Formula & Space group & Case & Functional & Remark & Result \\
\hline
monoclinic LiCuO₂ & C2/m & - & r2SCAN+U & - & volume per atom 9.3 Å³ per atom \\
La4Pt3Ga & Pmm2 & - & r2SCAN meta-GGA & - & Ga 4s orbital occupancy per atom 1.2; occupied Ga 4s band centre relative to E_F -6.06 eV; Ga 4p orbital occupancy per atom 2.1; occupied Ga 4p band centre relative to E_F -1.68 eV \\
trigonal LaTiNbO₆ & P-31c & - & TM & - & volume per atom 13.5 Å³ per atom \\
InNHF & P212121 & (100) surface & r2SCAN+rVV10 & - & surface semilocal IP 6.92 eV; CBM depth below vacuum (semi-local functional) 4.41 eV \\
cubic MgInF₆ & Fm-3m & - & r2SCAN meta-GGA & metallic, and in good metals electrons carry most of the heat & B/G 3.36; longitudinal wave speed c_L 5.62 km s⁻¹; transverse speed of sound 2.60 km s⁻¹; average sound speed v_avg 2.92 km s⁻¹; characteristic Debye temperature Θ 343 K; κ_min 0.93 W/mK \\
NaTlB2Cl8 & R-3 & - & HSE06 hybrid DFT & - & calculated VBM–CBM gap 6.57 eV \\
tetragonal TaRhIrGa & I-4m2 & - & r2SCAN meta-GGA & - & 450 nm reflectance 52 %; 550 nm reflectance 51 %; 633 nm reflectance 52 %; 650 nm reflectance 52 % \\
orthorhombic LaMnN₂ & Pmmn & temperature: 300 K & r2SCAN meta-GGA & - & a-axis κ_ph within one 100 nm crystallite 5.0 W/mK; lattice thermal conductivity along the b axis within a single 100 nm grain 8.2 W/mK; lattice thermal conductivity along the c axis within a single 100 nm grain 3.1 W/mK \\
monoclinic Hf₂Pd₄Au₃ & C2/m & - & r2SCAN meta-GGA & - & Hf 5d partial density of states at the Fermi level per eV per Hf atom 0.71; Pd 4d partial density of states at the Fermi level per eV per Pd atom 0.16; Au 5d partial density of states at the Fermi level per eV per Au atom 0.073 \\
KAgO2 & C2/c & - & r2SCAN+D4 & - & total (electronic + ionic) dielectric constant 6.1 \\
tetragonal MgGa₂SiN₄ & I-42m & at p = 6 GPa & G0W0+BSE & - & BSE refractive index at 589 nm 2.238 \\
Ca2V2O7 & P-1 & - & r2SCAN meta-GGA & - & Fröhlich α (electrons) 18.1; dimensionless Fröhlich hole–phonon coupling constant 6.87; average ħω_LO 61 meV \\
La3Au2N & Cmcm & - & r2SCAN meta-GGA & - & mean Bader basin volume V_Bader of La 23.5 Å^3; mean Bader basin volume V_Bader of Au 34.6 Å^3; mean Bader basin volume V_Bader of N 17.2 Å^3 \\
ThCr2Ge2 & I4/mmm & (001) surface, ending in Th over Ge & r2SCAN meta-GGA & - & workfunction 2.72 eV \\
trigonal KPtO₆I & P312 & - & DD-RSH-CAM & - & calculated VBM–CBM gap 5.85 eV \\
C14H11O4Rb & C2/c & - & r2SCAN+rVV10 & - & O 2p orbital occupancy per atom 4.7; O 2p-band center vs. VBM (occupied states) -3.03 eV \\
triclinic C₁₀H₃₀N₄NiO₆ & P-1 & - & HSE06 hybrid DFT & - & calculated VBM–CBM gap 5.10 eV \\
ZrSi2-type HfGe₂ & - & - & r2SCAN meta-GGA & - & coefficient of thermal expansion (CTE) in the a direction at 300 K 12.7 10⁻⁶/K; thermal expansion coefficient along the b axis at 300 K 7.3 10⁻⁶/K; axial thermal expansivity α_c at 300 K 10.9 10⁻⁶/K \\
Y3NiTe & C2/m & - & r2SCAN+rVV10 & - & total magnetic moment per atom 0.00 Bohr magnetons per atom \\
monoclinic SrBi₂O₄ & C2/m & native O interstitial (Oᵢ), Δμ at the growth limit of lowest defect ΔH_f & r2SCAN+rVV10 with HSE06 band edges & - & formation energy E_f of the defect with charge +1 for a Fermi level at the top of the valence band 0.62 eV; formation energy E_f of the defect with charge 0 for a Fermi level at the top of the valence band 1.25 eV; formation energy E_f of the defect with charge -1 for a Fermi level at the top of the valence band 3.15 eV; formation energy E_f of the defect with charge -2 for a Fermi level at the top of the valence band 5.29 eV \\
monoclinic LaS₂Br₂ & C2/m & - & r2SCAN+rVV10 & - & ΔH_f -1.54 eV atom⁻¹ \\
rhombohedral Hg₂Cd₃S₄Te & R3m & (10-10) biaxial strain, ε = +2.25% & HSE06 hybrid DFT & - & calculated VBM–CBM gap 0.00 eV \\
TiPtTe4 & P-3m1 & - & rVV10 & - & lowest ω_opt(Γ) (< 0 if imaginary) 28.14 1/cm \\
TlBa3US6 & R-3c & - & r2SCAN+rVV10 & - & m_n* parallel to the (001) plane 5.2 m_0; electron effective mass along c 3.8 m_0 \\